First-principles data

When a RuO2(100) (P42/mnm)/ZnSnSb2(110) (I-42d) junction is calculated with r²SCAN+rVV10 (remark: this method failed a lab check: work of separation), the interfacial work of separation is 1.30 J/m2.
When a ZnSe(110) (F-43m)/PbSe(100) (Fm-3m) junction is calculated with r²SCAN+rVV10, the interfacial work of separation is 0.30 J/m2, the shortest interatomic distance across the interface is 2.50 angstrom and the potential step due to the interface dipole is 0.57 eV.
We ran r²SCAN+rVV10 on a Mo(110) (Im-3m)/CdSe(110) (F-43m) junction (remark: this method failed a lab check: work of separation) and found that its interfacial work of separation is 1.94 J/m2.
When I-42d AgInS2(101) on Fm-3m Mg2Si(110) is calculated with r²SCAN+rVV10, the interfacial work of separation is 1.25 J/m2, the shortest interatomic distance across the interface is 2.48 angstrom and the potential step due to the interface dipole is 0.88 eV.
We ran r²SCAN+rVV10 on Pa-3 PdSb2(110) on P-1 Te3SeO8(001) (remark: this method failed a lab check: work of separation) and found that its interfacial work of separation is 0.311 J/m2.
When a MgGeN2(010) (Pna21)/AlGa3N4(010) (Cm) [wurtzite (11-20)] junction is calculated with r²SCAN+rVV10, the interfacial work of separation is 4.23 J/m2, the shortest interatomic distance across the interface is 1.89 angstrom and the potential step due to the interface dipole is -0.654 eV.
We ran r²SCAN+rVV10 on a Ca(100) (Fm-3m)/ZrSe3(001) (P21/m) junction (remark: this method failed a lab check: work of separation) and found that its interfacial work of separation is 1.86 J/m2.
When R-3m KLaTe2(0001) on R3m InSe(0001) is calculated with r²SCAN+rVV10, the interfacial work of separation is 0.20 J/m2, the shortest interatomic distance across the interface is 3.18 angstrom and the potential step due to the interface dipole is -1.60 eV.
We ran r²SCAN+rVV10 on C2/m TaAs2(20-1) on I4/mmm Na4OI2(001) (remark: this method failed a lab check: work of separation) and found that its interfacial work of separation is 0.27 J/m2.
When I4/m Hf5Te4(110) on R-3 MgPdF6(11-20) is calculated with r²SCAN+rVV10 (remark: this method failed a lab check: work of separation), the interfacial work of separation is 3.59 J/m2.
When a BP(111)A (F-43m)/SiC(111)B (F-43m) junction, lattice match 3 is calculated with r²SCAN+rVV10, the interfacial work of separation is 5.73 J/m2, the shortest interatomic distance across the interface is 1.69 angstrom and the interface dipole barrier is -0.06 eV.
We ran r²SCAN+rVV10 on a VTc(110) (Pm-3m)/Si2CN4(100) (Aea2) junction (remark: this method failed a lab check: work of separation) and found that its interfacial work of separation is 2.33 J/m2.
We ran r²SCAN+rVV10 on an AlP(100) (F-43m)/PaOBr3(10-1) (C2/m) junction and found that its interfacial work of separation is 0.526 J/m2, its shortest interatomic distance across the interface is 2.51 angstrom and its potential step due to the interface dipole is 0.0915 eV.
When a SiO2(001) (P41212)/Pr2O2S(0001) (P-3m1) junction is calculated with r²SCAN+rVV10, the interfacial work of separation is 2.26 J/m2, the shortest interatomic distance across the interface is 1.63 angstrom and the potential step due to the interface dipole is 3.39 eV.
When a ZnSnP2(101) (I-42d)/CuAlSe2(101) (I-42d) junction, lattice match 2 is calculated with r²SCAN+rVV10, the interfacial work of separation is 1.10 J/m2 and the shortest interatomic distance across the interface is 2.18 angstrom.
When a KCl(110) (Fm-3m)/AlSb(110) (F-43m) junction, lattice match 2 is calculated with r²SCAN+rVV10, the interfacial work of separation is 0.618 J/m2, the shortest interatomic distance across the interface is 2.43 angstrom and the potential step due to the interface dipole is -2.52 eV.